Simulation summary

Q: What does r²SCAN+rVV10 with HSE06 band edges give for $\mathrm{Zr_{Sc}}$ in Rb$_{2}$YScTe$_{4}$ [P2/m] (in the growth that favours it most)?
A: The defect formation energy at mid-gap is 0.03 eV.

Q: What does r²SCAN+rVV10 with HSE06 band edges give for $\mathrm{H_{i}}$ in Ag$_{2}$CdGeTe$_{2}$Se$_{2}$ [C2] (in the growth that favours it most)?
A: The defect formation energy at mid-gap is 1.32 eV.

Q: What does r²SCAN+rVV10 with HSE06 band edges give for $\mathrm{V_{Cd}}$ in MgCd$_{3}$Te$_{4}$ [P$\bar{4}$3m] (in the growth that favours it most) (remark: further charges may be stable)?
A: The defect formation energy at mid-gap is 1.35 eV.

Q: What does r²SCAN with HSE06 band edges give for $\mathrm{Ge_{Ca}}$ in titanite-type CaGe$_{2}$O$_{5}$ [C2/c] (in the growth that favours it most) (remark: further charges may be stable)?
A: The defect formation energy at mid-gap is 1.18 eV.

Q: What does r²SCAN with HSE06 band edges give for $\mathrm{N_{S}}$ in Cu$_{3}$PS$_{4}$ (copper thiophosphate) [Pmn2$_{1}$] (site 2a at 0 0.14 0.62, in the growth that favours it most)?
A: The defect formation energy at mid-gap is 1.27 eV.

Task: estimate the r²SCAN with HSE06 band edges result for Ge on B's site in SnB4O7 [Pmn21] (site 4b at 0.12 0.67 0.45, in the growth that favours it most) (remark: further charges may be stable).
Answer: defect formation energy at mid-gap 2.60 eV

Q: What does r²SCAN with HSE06 band edges give for $\mathrm{V_{Zn}}$ in chalcopyrite zinc germanium arsenide (in the growth that favours it most)?
A: The defect formation energy at mid-gap is 1.16 eV.

Task: estimate the r²SCAN with HSE06 band edges result for Mg on In's site in cubic ZnIn2S4 [Fd-3m] (in the growth that favours it most) (remark: further charges may be stable).
Answer: defect formation energy at mid-gap 0.63 eV

Task: estimate the r²SCAN with HSE06 band edges result for $\mathrm{Mg_{Al}}$ in Ag$_{2}$GaAlO$_{4}$ [P$\bar{3}$m1] (in equilibrium with the phases into which the crystal would decompose) (remark: further charges may be stable).
Answer: defect formation energy at mid-gap 0.68 eV

Task: estimate the r²SCAN with HSE06 band edges result for Se on S's site in Zn4SeS3 [R3m] (site 3a at 0 0 0.06, in the growth that favours it most).
Answer: defect formation energy at mid-gap 0.02 eV

Task: estimate the r²SCAN with HSE06 band edges result for Ga vacancy in CuGaOS [P21/c] (in the growth that favours it most) (remark: further charges may be stable).
Answer: defect formation energy at mid-gap 2.75 eV

Task: estimate the r²SCAN+rVV10 with HSE06 band edges result for $\mathrm{V_{Br}}$ in RbTi$_{2}$Br$_{9}$ [P2/c] (site 4g at 0.29 0.4 0.45, in equilibrium with the phases into which the crystal would decompose) (remark: further charges may be stable).
Answer: defect formation energy at mid-gap 0.44 eV

Q: What does r²SCAN with HSE06 band edges give for Sn vacancy in Cu2CdSnSe2S2 [C2] (in the growth that favours it most) (remark: further charges may be stable)?
A: The defect formation energy at mid-gap is 3.03 eV.

Q: What does r²SCAN with HSE06 band edges give for Zr on Nd's site in KNaNdTaO5 [P4/nmm] (in the growth that favours it most) (remark: further charges may be stable)?
A: The defect formation energy at mid-gap is 0.11 eV.

Q: What does r²SCAN+rVV10 with HSE06 band edges give for $\mathrm{F_{Te}}$ in MgHg$_{2}$CdTe$_{4}$ [I$\bar{4}$2m] (in the growth that favours it most)?
A: The defect formation energy at mid-gap is 1.80 eV.

Task: estimate the r²SCAN+rVV10 with HSE06 band edges result for vanadium at the Zn position in AgZnGaTe$_{3}$ [Cm] (in the growth that favours it most).
Answer: defect formation energy at mid-gap 1.12 eV

Task: estimate the r²SCAN+rVV10 with HSE06 band edges result for $\mathrm{H_{i}}$ in Cs$_{5}$Nb$_{2}$S$_{4}$Cl$_{9}$ [Immm] (in the growth that favours it most).
Answer: defect formation energy at mid-gap 1.54 eV

Task: estimate the r²SCAN with HSE06 band edges result for $\mathrm{V_{Li}}$ in Li$_{8}$N$_{2}$Se [I4$_{1}$md] (site 4a at 0 0 0.42, in the growth that favours it most) (remark: further charges may be stable).
Answer: defect formation energy at mid-gap 0.43 eV

Q: What does r²SCAN with HSE06 band edges give for Ga vacancy in K2LiGaF6 [Fm-3m] (in the growth that favours it most)?
A: The defect formation energy at mid-gap is -0.28 eV.

Q: What does r²SCAN+rVV10 with HSE06 band edges give for $\mathrm{F_{Te}}$ in CdTe (cadmium telluride) (in the growth that favours it most)?
A: The defect formation energy at mid-gap is 1.34 eV.

Task: estimate the r²SCAN with HSE06 band edges result for $\mathrm{Hf_{i}}$ in Hf$_{2}$ON$_{2}$ [P1] (in the growth that favours it most) (remark: further charges may be stable).
Answer: defect formation energy at mid-gap 4.24 eV

Q: What does r²SCAN+rVV10 with HSE06 band edges give for Se on Te's site in AgInTeSe [Cc] (in the growth that favours it most)?
A: The defect formation energy at mid-gap is 0.05 eV.

Task: estimate the r²SCAN with HSE06 band edges result for Al on Si's site in beta-MoSi2 [P6222] (in the growth that favours it most) (remark: Its formation energy is below zero at every Fermi level, so either the crystal takes up this defect in bulk, or a competing phase that would limit it isn't listed).
Answer: defect formation energy at mid-gap -0.58 eV